We ran r2SCAN meta-GGA on rhombohedral YZr2Au4Zn (R-3m, No. 166) (on the lattice of YZr2Rh4Zn) and found that its average distance from each atom to its closest neighbor is 2.713 Å and its Au-site bond length averaged over the 14 nearest neighbours is 3.004 Å.
We ran r2SCAN meta-GGA on CaRh2 (Fd-3m) and found that its DOS near EF (about ±0.4 eV) is 0.985 states/eV per atom.
We ran r2SCAN+DMFT at 600 K with a fixed double counting, paramagnetic, with an assumed rate for phonons on monoclinic NiCrTe4 (C2/m, No. 12) (remark: with mostly assumed scattering) and found that its DMFT-calculated specific electrical resistance at 600 K is 83 micro-ohm cm and its thermopower at 600 K from DMFT is -1.9 μV K⁻¹.
We ran r2SCAN meta-GGA on KLiBaZnF6 (F-43m) and found that its electron effective mass m* is 0.60 m₀.
We ran HSE06 hybrid DFT on cubic La3Sc5O12 (Ia-3d, No. 230) and found that its calculated direct band gap is 5.23 eV, its calculated fundamental gap including spin–orbit effects is 5.22 eV, its density ρ is 4.88 g/cm³ and its formation energy with respect to competing phases is 70 meV atom⁻¹.
When holes in orthorhombic CdSnAsP (I212121, No. 24) is calculated with HSE06 + spin-orbit coupling, the (S²σ/τ)_max at T = 300 K is 9.1 ×10¹⁰ W/(m K² s), the (S²σ/τ)_max at T = 600 K is 32 ×10¹⁰ W/(m K² s) and the (S²σ/τ)_max at T = 900 K is 60 ×10¹⁰ W/(m K² s).
We ran r2SCAN+rVV10 on monoclinic MnPtS4 (C2/m, No. 12) and found that its max. atomic-sphere spin moment ms is 3.03 Bohr magnetons.
We ran r2SCAN+rVV10 on orthorhombic Cs2MnPo2 (Ibam, No. 72) and found that its electron density-of-states effective mass is 0.27 m₀, its effective density of states at the conduction band edge at 300 K is 3.6e+18 cm⁻³, its CB1–CB2 separation within the CBM spin channel is 0.52 eV, its effective mass (holes) is 3.8 m₀, its valence-band density-of-states effective mass is 6.3 m₀ and its effective density of states at the valence band edge at 300 K is 4e+20 cm⁻³.
When trigonal AgBiNiF6 (P-31c, No. 163) is calculated with r2SCAN+U, the E_above_hull is 99 meV atom⁻¹, the density ρ is 5.97 g/cm³ and the formation energy per atom including spin-orbit coupling is -2.043 eV per atom.
When Cu(111) deposited on CaF2(111) (fluorite structure) is calculated with r2SCAN+rVV10 (remark: this method failed a lab check: a work of adhesion's change between two substrates), the work of separation (WoS) is 0.430 J m⁻², the work of adhesion (capped at twice the metal surface energy) is 0.430 J m⁻² and the Young's contact angle is 140 degrees. As measured, Cu on CaF2 has a work of adhesion of 0.3 J/m² (1593 K, liquid metal, in helium, contact angle).
When rhombohedral BaPdAu2 (R-3m, No. 166) is calculated with r2SCAN meta-GGA, the density of electronic states at εF is 0.52 per eV per atom.
We ran r2SCAN meta-GGA on tetragonal Cd4BeTe5 (I-4, No. 82) and found that its DOS effective mass of electrons mde is 0.12 m₀, its hole DOS mass is 1.58 m₀, its closest approach in energy of the next band to the lowest conduction band in the vicinity of the CBM is 2.03 eV, its smallest principal value of the conduction-band effective mass tensor is 0.13 m₀, its heaviest principal electron mass is 0.13 m₀ and its energy separation between the CBM and the opposite-spin conduction band edge is 0.00 eV.
When orthorhombic YIrC2 (Amm2, No. 38) is calculated with r2SCAN meta-GGA, the L* value is 68, the a* is 4, the CIELAB b* is 7 and the metric chroma C*ab is 8.
We ran r2SCAN + spin-orbit coupling on holes in Cs2SrV4O12 (P4/mmm) and found that its S at carrier concentration 1e+18 cm⁻³ and T = 600 K is 739 μV K⁻¹, its S at carrier concentration 1e+19 cm⁻³ and T = 600 K is 541 μV K⁻¹, its S at carrier concentration 1e+20 cm⁻³ and T = 600 K is 344 μV K⁻¹ and its S at carrier concentration 1e+21 cm⁻³ and T = 600 K is 160 μV K⁻¹.
When orthorhombic Nb12Pt3In (Pmmm, No. 47) is calculated with r2SCAN meta-GGA, the Nb 4d partial density of states at the Fermi level per eV per Nb atom is 1.28, the Pt 5d partial density of states at the Fermi level per eV per Pt atom is 0.57, the In 5s partial density of states at the Fermi level per eV per In atom is 0.025 and the In 5p partial density of states at the Fermi level per eV per In atom is 0.19.
We ran r2SCAN+rVV10 on beta-Hg(IO3)2 and found that its compression modulus is 47 GPa.
We ran r2SCAN meta-GGA on Sc2Au2SnSi (Pm) and found that its minimum Au–Si interatomic distance is 2.63 Å, its minimum Sc–Au interatomic distance is 2.63 Å and its minimum Au–Sn interatomic distance is 2.75 Å.
When AcNiZn (P-6m2) is calculated with r2SCAN meta-GGA, the volume is 22.7 Å^3/atom.
When amorphous hafnium lanthanum oxide (Hf0.6La0.4O1.8) is calculated with r2SCAN+rVV10 (remark: a learned potential made the glass), the average Z*(Hf) is 4.83 e, the average Z*(La) is 4.20 e and the average Z*(O) is -2.55 e.
When rock-salt GdN is calculated with r2SCAN meta-GGA, the Bader partial charge averaged over Gd sites is 1.84 e and the Bader partial charge averaged over N sites is -1.84 e.
When Na3AmF6 (P21/c) is calculated with r2SCAN meta-GGA, the ΔEf is -3.30 eV per atom.
When monoclinic MnF3 (P21/c, No. 14) is calculated with r2SCAN+U, the μ_Mn is 3.30 Bohr magnetons. In experiments on MnF3 (monoclinic, C2/c), the ordered moment is 4 μB (for Mn, 4.2 K).
We ran r2SCAN meta-GGA on tetragonal Rb2KTeH (P4/mmm, No. 123) and found that its lattice parameter a is 5.566 Å, its length of lattice vector c is 5.449 Å, its density ρ is 3.331 g/cm³, its average distance from each atom to its closest neighbor is 2.982 Å, its shortest center-to-vertex distance in the H coordination polyhedron is 2.725 Å and its maximum first-shell bond length around hydrogen is 2.783 Å.
We ran r2SCAN meta-GGA on orthorhombic MgHf4N5 (Immm, No. 71) and found that its elastic Debye temperature θD is 574.0 K.
When monoclinic SnSi4 (C2/m, No. 12) is calculated with GFN1-xTB (tight binding), the volume is 23.6 Å^3/atom.
We ran r2SCAN meta-GGA on the 151Eu Mössbauer spectrum of BaEu2CoO5 (Immm) and found that its isomeric shift of Eu referred to EuF3 is -1.1 mm/s.
When Zr2TaMn (P4mm) is calculated with r2SCAN meta-GGA, the ωp is 4.24 eV, the RMS Fermi velocity is 3.48 ×10⁵ m/s, the ρ0λ product is 10.1 ×10⁻¹⁶ Ω m², the lowest free-carrier plasma energy is 3.57 eV, the plasma frequency along the direction where it is highest is 4.54 eV and the ρλ product along the best axis is 8.87 ×10⁻¹⁶ Ω m².
When cubic Laves phase LaRh2 is calculated with rVV10, the magnetic moment is 0.00 μB per atom.
We ran r2SCAN meta-GGA on trigonal TaSi2C3 (P3m1, No. 156) (-1% uniaxial strain along [0001]) and found that its lowest zone-center optical phonon frequency (negative if imaginary) is 98.51 cm⁻¹.
We ran r2SCAN meta-GGA on elpasolite Cs2KAlF6 and found that its volume is 17.4 Å^3/atom.
When Al substituting for B in Hf4In2BN (P-3m1) (1 in 4) is calculated with r2SCAN meta-GGA, the DOS near EF (about ±0.4 eV) is 0.417 states/eV per atom.
We ran r2SCAN meta-GGA on tetragonal CaAu4Al2 (I4/mmm, No. 139) and found that its ωp is 5.64 eV, its RMS Fermi velocity is 8.86 ×10⁵ m/s, its ρ0λ product is 14.3 ×10⁻¹⁶ Ω m², its lowest free-carrier plasma energy is 4.97 eV, its plasma frequency along the direction where it is highest is 5.94 eV and its ρλ product along the best axis is 12.8 ×10⁻¹⁶ Ω m².